Simulation summary

crystal, symmetry, theory, strongest infrared line [cm-1], strongest infrared line's intensity [km/mol], total infrared intensity [km/mol], highest polar longitudinal frequency [cm-1]
KTaB2O6, "Pmn21, orthorhombic", r2SCAN, 1329, 3318, 13092, 1536
Hf2MoO6, "P-1, triclinic", r2SCAN+U and HSE06, 402, 2108, 10476, 786
V2SiO4, "Pnma, orthorhombic", r2SCAN+U and HSE06, 954, 801, 3892, 1042
rock-salt MnTe, Fm-3m, r2SCAN+rVV10 and HSE06, 122, 645, 645, 190
CaZnGeO4, "Cmcm, orthorhombic", r2SCAN, 713, 697, 3912, 808
NH4Fe(HCO2)Cl2, "C2/c, monoclinic", r2SCAN+U+rVV10 and HSE06, 3182, 1627, 7468, 3404
BaSn4(PO4)6, "R-3, rhombohedral", r2SCAN, 1091, 7507, 28099, 1264
W3MoSe2S6, "P3m1, trigonal", r2SCAN+rVV10 and r2SCAN, 379, 35.3, 95.6, 468
tetragonal sodium thioantimonate, "P-421c, tetragonal", r2SCAN, 196, 590, 1866, 402
DySCl, "P21/c, monoclinic", r2SCAN, 238, 258, 982, 352
Ba2VS3F2, "Pnma, orthorhombic", r2SCAN and HSE06, 248, 666, 2495, 527
Na3Y(CO3)3, "Ama2, orthorhombic", r2SCAN, 1479, 2781, 10295, 1614
Sr2VO4, "P21/c, monoclinic", r2SCAN+U and HSE06, 645, 1098, 5432, 836
USb2O6, "C2/m, monoclinic", r2SCAN+rVV10 and r2SCAN, 238, 2155, 9156, 901
Mn2GeSe4, "Pnma, orthorhombic", r2SCAN and PBEsol+U, 291, 175, 1689, 304
Sr3O2(PO4), Cmc21, r2SCAN and HSE06, 983, 784, 5100, 1037